| crystal | space group | functional | remark | total magnetic moment [μB per formula unit] |
|---|---|---|---|---|
| Gd₂Si₂O₇ | C2/m | r²SCAN | other calculations of this phase find no net moment | 14.00 |
| Fe₂NaPN₄ | Pmn2₁ | r²SCAN | - | 0.00 |
| MgBaSi | P4/nmm | r2SCAN+rVV10 | - | 0.00 |
| CrMnO₄ | I4₁md | r2SCAN+U | - | 5.00 |
| AgFe | P4/mmm | PW91 | - | 2.82 |
| PdBaF₆ | R3̄m | r²SCAN | - | 0.00 |
| ZrPa₂Li₃Se₆ | C2/m | r²SCAN | - | 0.00 |
| NiPtCo₂ | C2/m | SCAN | another spin order may be lower | 4.79 |
| V₂NaKO₆ | C2/c | r²SCAN | - | 0.00 |
| Ga₂GeTe | I4̄2d | HSE06+D3 | - | 0.00 |
| h-MnYO₃ | P6₃cm | r2SCANh | - | 1.33 |
| Al₈V₇O₂₈B | P1 | HSE06 | the magnetic order is undecided | 6.00 |